Calculated properties

[GW (G0W0@r²SCAN)] orthorhombic Cu2ZnO3 (Pmmn): quasiparticle weight at valence top = 0.68, quasiparticle weight at conduction bottom = 0.64
[GW (G0W0@r²SCAN)] triclinic ordered CuIn0.5Al0.5Se1.5S0.5 (P1): quasiparticle weight at valence top = 0.70, quasiparticle weight at conduction bottom = 0.78
[GW (G0W0@r²SCAN)] tetragonal Cu2MgSiSe4 (I-42m): quasiparticle weight at valence top = 0.72, quasiparticle weight at conduction bottom = 0.79
[GW (G0W0@r²SCAN)] Mg2Mo3O8 (P63mc): quasiparticle weight at valence top = 0.72, quasiparticle weight at conduction bottom = 0.71
[GW (G0W0@r²SCAN)] monoclinic silver arsenate (C2/c): quasiparticle weight at valence top = 0.73, quasiparticle weight at conduction bottom = 0.77
[GW (G0W0@r²SCAN)] tetragonal ordered BaZr0.75Ti0.25O3 (I4mm): quasiparticle weight at valence top = 0.75, quasiparticle weight at conduction bottom = 0.77, calculated band gap with spin-orbit coupling = 4.52 eV
[GW (G0W0@r²SCAN)] 2H delafossite YCuO2: quasiparticle weight at valence top = 0.69, quasiparticle weight at conduction bottom = 0.80
[GW (G0W0@r²SCAN)] tetragonal copper aluminate (I4_1/amd): quasiparticle weight at valence top = 0.67, quasiparticle weight at conduction bottom = 0.64
[GW (G0W0@r²SCAN)] rhombohedral LaY3(BO3)4 (R32): quasiparticle weight at valence top = 0.79, quasiparticle weight at conduction bottom = 0.85
[GW (G0W0@r²SCAN)] monoclinic CaV4O8 (Cm): quasiparticle weight at valence top = 0.59, quasiparticle weight at conduction bottom = 0.59